tetragonal Ca2In9Sn [P4/mmm] was studied in DFT-r2SCAN, where its reflectance (450 nm) equals 82 %, its reflectance (550 nm) equals 85 %, its reflectance (633 nm) equals 86 % and its reflectance (650 nm) equals 86 %.
Within DFT-r2SCAN, SnSi5C4Ge2 [P3m1] is found to have a lowest optical phonon at the zone centre (negative if imaginary) of 56.03 cm⁻¹.
Within HSEsol, monoclinic FeMnO6Y2 [P2_1/c] (remark: the magnetic order is undecided) is found to have a magnetic moment of 0.10 μB/atom.
Within DFT-r2SCAN, rhombohedral GaIn6P7 [R3m] is found to have a lowest optical phonon at the zone centre (negative if imaginary) of 32.37 cm⁻¹, a mean lattice thermal conductivity at 300 K of 37.12 W/(m K), a lattice thermal conductivity across the c axis at 300 K of 38.54 W/(m K), a lattice thermal conductivity along the c axis at 300 K of 34.28 W/(m K) and a mean lattice thermal conductivity at 300 K with a single isotope of each element of 37.48 W/(m K).
Within DFT-r2SCAN, SrP3 [C2/m] is found to have a highest phonon frequency of 463 cm-1, a mean phonon frequency of 234 cm-1, a Debye temperature of the mean phonon frequency of 449 K, a widest phonon gap of 33 cm-1, a zero point energy of 43.5 meV/atom and an isochoric specific heat at 298 K of 0.486 J/(g K).
Within DFT-r2SCAN, neutral V_Au in orthorhombic Au3Zn [Cmce] (8e site (0.25, 0.25, 0.25), under Au-rich conditions) is found to have a formation energy of 0.30 eV.
Within DFT-r2SCAN, orthorhombic NiPt2Si [Fmmm] is found to have a mean Bader basin volume (Pt) of 16.9 Å³, a mean Bader basin volume (Ni) of 10.3 Å³ and a mean Bader basin volume (Si) of 9.1 Å³.
Within DFT-r2SCAN, tetragonal AuCa3Pd2 [P4/mmm] is found to have a nearest neighbours (Ca–Pd) of 3.04 Å and a nearest neighbours (Ca–Au) of 3.11 Å.
trigonal AcO6PuY [P-31c] was studied in r²SCAN+U, where its magnetisation equals 0.16 T.
monoclinic LaNaSe4Sr2 [P2/m] (-1.5% biaxial strain in (001), no Poisson relaxation) was studied in DFT-r2SCAN, where its static dielectric constant equals 12.2.
tetragonal Ba2IrNPd [P4/mmm] was studied in r²SCAN+rVV10, where its wavelength (dip in reflectance) equals 720 nm and its reflectance (dip in reflectance) equals 44 %.
monoclinic FO3SeY [P2_1/c] (300 K) was studied in DFT-r2SCAN, where its median free path (heat carriers) equals 22 nm, its median speed (heat carriers) equals 2.6 km/s and its median lifetime (heat carriers) equals 6.5 ps.
V_Ag in monoclinic AgGeP3Si [Cm] was studied in DFT-HSE06, where its transition level above valence band (0/-1) equals 0.04 eV and its transition level below conduction band (0/-1) equals 0.27 eV.
Within DFT-r2SCAN, HfZr2N [Cmc21] is found to have a reflectance (450 nm) of 50 %, a reflectance (550 nm) of 55 %, a reflectance (633 nm) of 53 % and a reflectance (650 nm) of 53 %.
NiZnBi [P21/m] was studied in DFT-r2SCAN, where its wavelength (dip in reflectance) equals 440 nm and its reflectance (dip in reflectance) equals 51 %.
Within r²SCAN+rVV10, K2NaGaSb2 [Ibam] is found to have a distance to the next valence band of 0.08 eV.